Calculated properties

- tetragonal Pt2RuNi (No. 139): r²SCAN V/N 13.7 Å3/atom
- AgCdAlTe3 (Cm), at 300 K: r²SCAN+rVV10 lattice contribution to the thermal conductivity along a within one grain of size 100 nm 0.82 W/(m·K), κL ∥ b (within one 100 nm grain) 1.5 W/(m·K), single-grain lattice thermal conductivity κl (c axis, 100 nm grain) 0.82 W/(m·K)
- rhombohedral InSe(0001) on an orthorhombic Sr2SnS4(010) substrate: r²SCAN+rVV10 with HSE06 band edges VBO (InSe relative to Sr2SnS4) -0.11 eV, CBO (InSe relative to Sr2SnS4) -2.57 eV
- rhombohedral ordered Mg0.5Zn0.5Te (No. 160): r²SCAN+rVV10 Zn 3d PDOS per atom integrated over occupied states 10, VBM-referenced center of mass of the occupied Zn 3d partial DOS -6.54 eV, Te 5s PDOS per atom integrated over occupied states 1.9, VBM-referenced center of mass of the occupied Te 5s partial DOS -10.52 eV, Te 5p PDOS per atom integrated over occupied states 5.2, VBM-referenced center of mass of the occupied Te 5p partial DOS -1.88 eV